First-principles data

r2SCAN with HSE06 band edges predicts that a Se-on-O antisite in tetragonal ThOSe (thorium oxyselenide) (#129) (in the growth that favours it most) has a formation energy with Fermi level at valence band top (charge +1) of 2.58 eV and a formation energy with Fermi level at valence band top (charge 0) of 2.61 eV.
r2SCAN+rVV10 gives CsRb2AuO (P4/mmm) an absorption of a small sphere in water (400 to 700 nm) of 2.6 μm²/μm³ and an absorption of a small sphere in water (700 to 1350 nm) of 1.9 μm²/μm³.
SevenNet-0 (machine-learned potential) predicts that rhombohedral LaZnAsO (#166) has a formation energy of -1.88 eV per atom.
r2SCAN with HSE06 band edges gives a substitutional Al impurity at the Zn site in chalcopyrite zinc tin nitride (#122) (in equilibrium with the phases into which the crystal would decompose) a formation energy with Fermi level at valence band top (charge +1) of -1.07 eV and a formation energy with Fermi level at valence band top (charge 0) of 0.09 eV.
rev-vdW-DF2 predicts that trigonal W2TiMoTe8 (#156) has a volume of 25.8 Å³ per atom.
r²SCAN gives IrIn (C2/m) a width of hyperbolic range of 0.00 eV and a mean interband ε2 from 800 to 2500 nm of 37.
r2SCAN+rVV10 predicts that W (110) on top of ZrO2 (100) (polar orthorhombic hafnia type) has a spacing of 1.45 Å.
r2SCAN+rVV10 and HSE06 gives C8H8Cl2CoN4 (I4122) an electronic permittivity of 2.89, an ionic permittivity of 0.85, a refractive index of 1.70, a birefringence of 0.018, a reflectance below the gap of 0.067 and an electronic polarisability of 24.1 Å³ per formula unit.
HSE06 + SOC predicts that the In0.5Al0.5As–InP heterointerface on a (110) In0.9375Ga0.0625P substrate has an electron barrier from the first layer into the second of -0.226 eV, a hole barrier from the first layer into the second of 0.172 eV, a computed first layer's gap of 1.46 eV and a computed second layer's gap of 1.40 eV.
GGA-PBEsol gives triclinic Na8Mo2N4SO3 (#1) (at 7.5 GPa) a volume of 14.0 Å³ per atom.
r²SCAN predicts that monoclinic BiP2O7 (#4) has a volume of 15.2 Å³ per atom.
r²SCAN predicts that monoclinic HfTi2Ni4As4 (#6) has a resistivity times mean free path along worst axis of 166 ×10⁻¹⁶ Ω m².
r2SCAN shifted to the HSE06 gap predicts that tetragonal MgInAlO4 (#91) has a refractive index at long wavelengths of 1.79, an electronic permittivity of 3.20, a refractive index at 589 nm of 1.81, a birefringence at long wavelengths of 0.000, a birefringence at 589 nm of 0.000 and a Abbe number of 46.
GGA-PBEsol predicts that Sn4BiTe5 (I4/m) has a density of states within about 0.2 eV of the Fermi level of 0.441 states/eV per atom, an elastic constant C11 of 88.84 GPa, an elastic constant C12 of 36.07 GPa, an elastic constant C13 of 17.89 GPa, an elastic constant C33 of 108.6 GPa and an elastic constant C44 of -0.75 GPa.
r²SCAN gives tetragonal Co2RhGa4 (#139) a magnetic moment of 0.00 μB per atom.
r2SCAN, against HSE06's band edges gives a H interstitial defect in half-Heusler TiIrSb a defect's donor level, below the conduction-band bottom of 0.33 eV, a defect's acceptor level, above the valence-band top of 1.36 eV and a defect's deepest level, from the nearer band edge of 0.33 eV.
r2SCAN+rVV10 predicts that C18H12F4I2N2 (P-1) has a formation energy of -0.18 eV per atom.
rVV10 gives monoclinic Hf2TiS4Se2 (#8) a formation energy of -1.47 eV per atom.
PBEsol+D3 predicts that tetragonal Cs2SbO3F (#107) has a lowest optical phonon at the zone centre (negative if imaginary) of 73.08 cm⁻¹.
LDA predicts that cubic Lu4NO3 (#221) has a density of states within about 0.2 eV of the Fermi level of 0.287 states/eV per atom.
PET-OMat-S (machine-learned potential) predicts that HfIrCoZn (F-43m) has a volume of 14.8 Å³ per atom.
r²SCAN gives melt-quenched amorphous Fe0.64Ni0.21B0.15 (remark: a learned potential made the glass) a harmonic heat capacity (100 K) of 0.238 J/(g K), a harmonic heat capacity (150 K) of 0.333 J/(g K), a harmonic heat capacity (200 K) of 0.388 J/(g K), a harmonic heat capacity (250 K) of 0.421 J/(g K), a harmonic heat capacity (300 K) of 0.442 J/(g K) and a harmonic heat capacity (400 K) of 0.466 J/(g K).
r²SCAN predicts that tetragonal NaLiAl2Te4 (#82) (remark: without LO-TO splitting) has a highest zone-center phonon of 324 cm⁻¹.
HSE predicts that a neutral Zn-on-Y antisite in tetragonal Y2AuZn7 (#115) (30-atom cell, from the pure elements) (remark: doubtful: it includes the strain energy of another functional's geometry) has a formation energy of 2.82 eV.